DFT results

We ran GW (G0W0@r2SCAN) on delafossite LaCuO2 and found that its quasi-particle pole strength at the conduction band bottom is 0.80. We ran r²SCAN on BiAsO4 (bismuth arsenate) (P2_1/c) and found that its average Bader volume per Bi atom is 16.9 Å^3, its average Bader volume per As atom is 7.7 Å^3 and its average Bader volume per O atom is 14.1 Å^3. When La2SbN (P4/nmm) is calculated with HSE06, the calculated direct band gap is 0.13 eV and the calculated band gap in the presence of spin-orbit coupling is 0.00 eV. We ran r²SCAN on Ba2Au4Ge3Sb (P-4m2) and found that its E_form is -0.5 eV per atom. We ran r2SCAN+rVV10 on CsHgZnCl5 (C2/c) and found that its mean net atomic charge of Cs from Bader analysis is 0.88 e, its mean net atomic charge of Hg from Bader analysis is 0.97 e, its mean net atomic charge of Zn from Bader analysis is 1.18 e and its mean net atomic charge of Cl from Bader analysis is -0.61 e. We ran r2SCAN+U shifted to the HSE06 gap on BiMnPaO6 (P312) and found that its long-wavelength refractive index is 2.52, its electronic part of the relative permittivity (ε_el) is 6.33, its index of refraction at 589 nm is 2.77, its birefringence in the long-wavelength limit is 0.069, its birefringence (λ = 589 nm) is 0.020 and its direct absorption onset at α = 1 μm⁻¹ is 2.02 eV. When Bi and In on each other's sites in Ba2BiInSe5 (Cmc21) (charge: 0) is calculated with r2SCAN+rVV10, the E_f (close antisite pair) is 0.89 eV. When the Te 3d core level of ordered Mg0.125Cd0.875Te (F-43m) (reference: NiTe2, in space group 164) is calculated with r²SCAN, the VBM-referenced binding energy (BE) is 571.96 eV, the XPS chemical shift is -0.66 eV, the core-level binding energy shift due to initial-state effects is -1.64 eV and the screening contribution to the core-level shift is 0.98 eV. We ran r²SCAN on the (10-10) surface of MgNH (P6/m) (ending in H over MgN, from the bulk band edges) and found that its surface electron affinity χ is 1.9 eV. When Se_In in In2GeSe (I-42d) (in the growth that favours it most) is calculated with r2SCAN+rVV10 with HSE06 band edges, the energy of defect formation with the Fermi level at the gap centre is 2.46 eV. When Na_i in MgHgZn2S4 (I-42m) is calculated with r2SCAN, against HSE06's band edges, the donor CTL below the CB minimum is 0.35 eV and the depth ΔE of the deepest defect level from the closer of E_c and E_v is 0.35 eV. We ran PBEsol on CaRhAl (P-62m) and found that its C33 is 121.4 GPa, its C44 is 49.06 GPa, its isotropic Poisson ratio (VRH) is 0.332, its longitudinal acoustic velocity (polycrystalline average) is 5.194 km s⁻¹, its v_t (polycrystal) is 2.603 km s⁻¹ and its Debye characteristic temperature from elastic data is 328.1 K. We ran r²SCAN on a self-trapped electron in Li4WO5 (P-1) and found that its self-trapping energy is 0.86 eV, its depth of the level below the bottom of the conduction band is 2.22 eV and its lattice deformation energy is 1.36 eV. We ran r2SCAN+U on PbFe3(PO4)(SO4)(OH)6 (R3m) and found that its average Pb vibrational frequency ω_av is 52 cm-1, its average Fe vibrational frequency ω_av is 252 cm-1, its average H vibrational frequency ω_av is 1667 cm-1, its average P vibrational frequency ω_av is 625 cm-1, its average S vibrational frequency ω_av is 679 cm-1 and its average O vibrational frequency ω_av is 473 cm-1. When SiTe (silicon monotelluride) (Cmc2_1) (-1% biaxial strain in the (010) plane) is calculated with r2SCAN+D3(BJ), the lowest zone-center optical phonon frequency (negative if imaginary) is 56.88 cm-1. When Sr2LaFe3O9 (P-3m1) is calculated with vdW-DF-cx, the magnetic moment per atom is 0.7 Bohr magnetons per atom. When Na3Ir2O6 (R-3) is calculated with r²SCAN, the Ir–O nearest-neighbor distance is 1.98 Å and the Na–O nearest-neighbor distance is 2.30 Å. We ran r2SCAN+rVV10 on SeI3 (C2/m) and found that its hole effective mass along the b axis is 0.19 mₑ, its m_h* (11° from c) is 0.94 mₑ and its m_h at 11° to the (100) plane normal is 7.4 mₑ. When Y4CO3 (P2/c) is calculated with r²SCAN, the K_0 is 149 GPa. When ordered Ta0.5Nb0.5B2 (Immm) is calculated with r²SCAN, the orbital-resolved DOS at E_F for Ta 5d (eV⁻¹ per Ta atom) is 0.53, the orbital-resolved DOS at E_F for Nb 4d (eV⁻¹ per Nb atom) is 0.84 and the orbital-resolved DOS at E_F for B 2p (eV⁻¹ per B atom) is 0.12. We ran r²SCAN on rock-salt yttrium arsenide and found that its room-temperature resistivity is 38 μΩ-cm. We ran HSE06 with spin–orbit coupling on electrons in LaTaO4 (lanthanum tantalate) (Pbca) and found that its (PF/τ)_max (300 K) is 11 ×10¹⁰ W/(m K² s), its (PF/τ)_max (600 K) is 21 ×10¹⁰ W/(m K² s) and its (PF/τ)_max (900 K) is 31 ×10¹⁰ W/(m K² s). When ZrTiTa2Sn2Te12 (P1) is calculated with HSE06 (remark: doubtful: it includes the strain energy of another functional's geometry), the alloy formation enthalpy from the Cm parent compounds ZrTaSnTe6 and TiTaSnTe6 is 2.025 meV/atom. We ran r2SCAN with HSE06 band edges on Zr_Lu in SrLuCuS3 (Cmcm) (in the growth that favours it most) (remark: further charges may be stable) and found that its formation energy at the VBM for charge state +1 is -1.21 eV, its formation energy at the VBM for charge state 0 is 0.43 eV and its formation energy at the VBM for charge state -1 is 3.12 eV.